Simulation summary

1. orthorhombic LaY₂Mg₂ (Cmcm, No. 63): r2SCAN field gradient Vzz (La) 4.19 ×10²¹ V/m², field gradient's asymmetry (La) 0.08, quadrupole coupling size (La) 20.9 MHz, highest NQR line (La) 4.47 MHz